Compound & Method & Remark & Work of interfacial separation [J/m²] \\
\hline
P4/mmm FePt(101) on a P-1 CaGe2O5(010) substrate & r2SCAN+rVV10 & this method failed a lab check: work of separation & 1.61 \\